crystal	symmetry	method	conventional cell volume [Å³]	number of formula units Z	volume per atom [Å³]
YAl2N3	Imm2	PET-OMat-S+D3(BJ) (machine-learned potential)	149.6	2	12.47